First-principles data

Formula	Space group	Theory	Remark	Formation energy [eV per atom]
Ca$_2$NiCu$_2$	Immm	r²SCAN	-	-0.09
Ti$_4$InMgC$_2$	P$\bar{6}$m2	AM05	doubtful: it includes the strain energy of another functional's geometry	-0.63